{"formula": "Mg3Ga2Cr12Se24", "sg": "I-4m2", "xc": "DFT (r2SCAN)", "hole mass (in the ab plane) [m_e]": 3.3, "hole mass (along c) [m_e]": 37}
{"formula": "KZnBe3F9", "sg": "P-6c2", "xc": "DFT (r2SCAN)", "hole mass (along c) [m_e]": 5.8}
{"formula": "triclinic C15H12BrFN2O4", "sg": "#1", "xc": "r2SCAN+rVV10", "hole mass (at 20° from [011]) [m_e]": 12, "hole mass (at 25° from the normal to the bc plane) [m_e]": 19}
{"formula": "monoclinic P2Se", "sg": "#8", "xc": "r2SCAN+rVV10", "hole mass (normal to the bc plane) [m_e]": 0.36, "hole mass (along b) [m_e]": 1.3, "hole mass (along c) [m_e]": 2.6}
{"formula": "tetragonal CdClF2Rb", "sg": "#99", "xc": "DFT (r2SCAN)", "hole mass (in the ab plane) [m_e]": 3.6}
{"formula": "tetragonal AuTe2Y", "sg": "#113", "xc": "r2SCAN+rVV10", "hole mass (in the ab plane) [m_e]": 0.34, "hole mass (along c) [m_e]": 0.42}
{"formula": "hexagonal B3H27N5Y", "sg": "#173", "xc": "r2SCAN+rVV10", "hole mass (in the ab plane) [m_e]": 1.6, "hole mass (along c) [m_e]": 23}
{"formula": "CuBeP", "sg": "P4/nmm", "xc": "DFT (r2SCAN)", "hole mass (in the ab plane) [m_e]": 0.23, "hole mass (along c) [m_e]": 0.21}
{"formula": "LiErSeS", "sg": "R3m", "xc": "DFT (r2SCAN)", "hole mass (in the ab plane) [m_e]": 0.96, "hole mass (along c) [m_e]": 1.0}
{"formula": "mikasaite (ferric sulfate)", "xc": "r2SCAN+U", "hole mass (in the ab plane) [m_e]": 16, "hole mass (along c) [m_e]": 8.9}
{"formula": "monoclinic BaErF5", "sg": "#15", "xc": "DFT (r2SCAN)", "hole mass (normal to the bc plane) [m_e]": 3.5, "hole mass (along c) [m_e]": 7.6, "hole mass (along b) [m_e]": 20}
{"formula": "tetragonal F7K2Mg2Rb", "sg": "#139", "xc": "DFT (r2SCAN)", "hole mass (in the ab plane) [m_e]": 11, "hole mass (along c) [m_e]": 6.9}